Computed values

We ran r²SCAN shifted to the HSE06 gap on HoCrO₄F (C2/m, No. 12) (remark: 4f levels left out) and found that its direct absorption onset at α = 1 μm⁻¹ is 3.99 eV, its calculated energy difference ΔE (absorption onset minus band gap) is 0.23 eV, its direct absorption onset at α = 10 μm⁻¹ is 4.11 eV, its 589 nm absorption coefficient due to k-conserving transitions is 0.00 per μm and its photovoltaic efficiency limit of a 0.5 μm film from direct optical transitions is 0.0 %.
We ran DFT-r2SCAN on the Sc-Co-Pd-Ga compound ScCoPdGa (F-43m, No. 216) and found that its minimum Co–Ga interatomic distance is 2.68 Å, its minimum Sc–Co interatomic distance is 2.68 Å and its minimum Sc–Pd interatomic distance is 2.68 Å.